DFT results

| compound | space group | theory | result |
|---|---|---|---|
| CuHf2N3 | Cmcm | hybrid DFT (HSE06) | volume of the conventional unit cell 330.0 Å³; number of atoms in the cell 24 |
| orthorhombic ScInN2 | Pmmn | PET-OMat-S (machine-learned potential) | unit cell volume 98.22 Å³; number of formula units Z 2 |
| orthorhombic MoCrO6 | Amm2 | optB88-vdW | unit cell volume 227.6 Å³; number of formula units Z 2 |
| cubic RuSi2 | Fm-3m | PET-OMat-S (machine-learned potential) | unit cell volume 183.1 Å³; number of formula units Z 4 |
| RbAu | Pm-3m | RPBE | cell volume 84.96 Å³; number of atoms in the cell 2; volume per atom 42.48 Å³ |
| β-hafnium molybdate | C2/c | r²SCAN+SOC | unit cell volume (Z = 4) 567.7 Å³ |
| CdSnO3 | C2/m | PBE+D3 | volume of the unit cell 276.8 Å³; number of atoms in the cell 20; volume per atom 13.84 Å³ |
| rhombohedral ordered Mg0.5Zn0.5Te | R-3m | DFT (PBEsol) | unit cell volume (hexagonal axes, 12 atoms) 292.0 Å³; volume per atom 24.33 Å³ |
| AlB2-type yttrium diboride | P6/mmm | PBE+rVV10L | unit cell volume 36.05 Å³; number of formula units Z 1 |
| CuAg4Zn5 | P4/mmm | DFT (r2SCAN) | unit cell volume 148.9 Å³; number of atoms in the cell 10 |
| tetragonal Sr4Pb3O10 | I4/mmm | DFT (PBEsol) | unit cell volume 528.0 Å³; number of atoms in the cell 34 |
| hexagonal Zr6CoGa2 | P-62m | DFT (PBEsol) | volume of the unit cell (9 atoms) 172.2 Å³; volume per atom 19.13 Å³ |
| NbRu2Zn | Immm | HSE03 | unit cell volume (8 atoms) 115.3 Å³ |
| triclinic C42F28 | P-1 | r²SCAN+rVV10 | unit cell volume (70 atoms) 822.1 Å³; volume per atom 11.74 Å³ |
| stannite Cu2HgSiTe4 | I-42m | DFT (PBEsol) | cell volume (Z = 2) 436.8 Å³; volume per atom 27.30 Å³ |
| tetragonal PdCu3 | I4/mmm | MEAM (force field) | unit cell volume 96.07 Å³; number of formula units Z 2; volume per atom 12.01 Å³ |
| trigonal Pb5MgSe3Te3 | P3m1 | DFT (PBEsol) | volume of the unit cell (12 atoms) 351.8 Å³ |
| orthorhombic Li2VCl4 | Imma | DFT (PBE) | cell volume (Z = 4) 567.6 Å³; volume per atom 20.27 Å³ |
| Mn3Co3Ni2N2 | P4mm | DFT (PBEsol) | unit-cell volume (10 atoms) 101.2 Å³ |
| hexagonal Y3Sc4Zr3Rh6B14 | P6/mmm | DFT (r2SCAN) | cell volume 378.3 Å³; number of atoms in the cell 30 |
| monoclinic PtS2Cl2 | C2/m | rVV10 | cell volume 212.6 Å³; number of formula units Z 2 |
| rhombohedral Sr4CoO6 | R-3c | DFT (r2SCAN) | cell volume V (hexagonal axes) 932.6 Å³; number of atoms in the cell 66 |
| Ag8Te3Se | P1 | PET-OMAD-S+D3(BJ) (machine-learned potential) | conventional cell volume 241.9 Å³; number of atoms in the cell 12 |
| tetragonal SrMn2Sn2 | I4/mmm | SCAN+rVV10 | volume of the conventional unit cell (10 atoms) 242.4 Å³ |
| chalcopyrite BeSiAs2 | - | DFT (r2SCAN) | unit cell volume (Z = 4) 302.9 Å³ |
| monoclinic MnIr2 | Cm | DFT (r2SCAN) | volume of the unit cell 168.1 Å³; number of atoms in the cell 12 |
| orthorhombic SrAu5Zn2 | Immm | DFT (r2SCAN) | cell volume V (16 atoms) 320.8 Å³ |
| tetragonal disilicon carbide | P42/ncm | DFT (r2SCAN) | unit cell volume 167.9 Å³; number of atoms in the cell 12 |
| orthorhombic calcium bromide chloride | Cmmm | rev-vdW-DF2 | unit cell volume 367.8 Å³; number of formula units Z 4; volume per atom 30.65 Å³ |
| Sn3Te | P4/mmm | DFT (PBEsol) | conventional cell volume 116.6 Å³; number of atoms in the cell 4 |
| CaYSi2 | Amm2 | DFT (r2SCAN) | unit cell volume (Z = 2) 179.9 Å³ |
| monoclinic Rb2InPuCl6 | P21/c | r²SCAN+rVV10 | unit cell volume (Z = 2) 656.6 Å³; volume per atom 32.83 Å³ |